- tetragonal MgHgTe2 [P-4m2]: r2SCAN+rVV10 volume of the conventional unit cell (4 atoms) 136.6 Å³
- trigonal Ti3WAl2C2 [P3m1]: PET-MAD-S 1.6 (machine-learned potential) unit cell volume 108.9 Å³, number of formula units Z 1